First-principles data

Ce3 Pb2 Sn5 (space group Cmmm) by DFT (r2SCAN) => field gradient Vzz (Pb) 38.1 ×10²¹ V/m², field gradient's asymmetry (Pb) 0.33